When MgSb2O6 (space group P4_2/mnm) (at T = 600 K) is calculated with r²SCAN, the cubic forces at classical thermal displacements percent of harmonic is 19, the four phonon percent of heat carrying phonons scattering is 6 and the tunnelling percent of conductivity is 4.
We ran r²SCAN on Ir2ZrSi (space group Cmcm) and found that its density is 13.49 g/cm³, its energy above competing phases is 35 meV/atom, its cohesive energy is 7.14 eV/atom and its states at Fermi level is 0.56 per eV per atom.
We ran r²SCAN shifted to the HSE06 gap on Li2ZnN2H2 (space group Pbcn) and found that its refractive index at 589 nm (along a) is 2.02, its refractive index at 589 nm (along b) is 1.92 and its refractive index at 589 nm (along c) is 2.04.
When a substitutional Co impurity at the Zn site in Zn2AlO2N (space group Cmc2_1) is calculated with HSE, the transition level above valence band (+1/0) is 0.80 eV and the transition level below conduction band (+1/0) is 2.51 eV.
We ran r²SCAN+rVV10 on SbAsTe3 (space group C2/m) and found that its vibrational free energy (50 K) is 17 meV/atom, its vibrational free energy (100 K) is 8 meV/atom, its vibrational free energy (200 K) is -23 meV/atom, its vibrational free energy (298 K) is -66 meV/atom, its vibrational free energy (600 K) is -243 meV/atom and its vibrational free energy (1000 K) is -537 meV/atom.
We ran PBEsol+D3(BJ) on BaGa2SeSTe2 (space group Ama2) (remark: doubtful: it includes the strain energy of another functional's geometry) and found that its formation energy is -0.90 eV per atom.
When an Y5Si3(10-10) [P6_3/mcm]/BaSnO3(100) [Pm-3m] junction is calculated with r²SCAN+rVV10 (remark: this method failed a lab check: work of separation), the work of separation is 3.73 J/m².
When Sn substituting for Ga (site 1 of 5) in Ba2CuGa7 (space group Cmm2) (1 in 21) is calculated with BEEF-vdW (remark: doubtful), the density of states within about 0.4 eV of the Fermi level is 0.347 states/eV per atom.